Calculated properties

With DFT-HSE06, we obtain for SmBiAl2Mo2O12 [Pc] a lattice thermal conductivity (LTC) along the highest-LTC direction, HSE06-BTE, 300 K of 3.61 W/mK.

With DFT-HSE06, we obtain for PtSiS [Pbca] a lattice thermal conductivity (LTC) along the highest-LTC direction, HSE06-BTE, 300 K of 35.18 W/mK.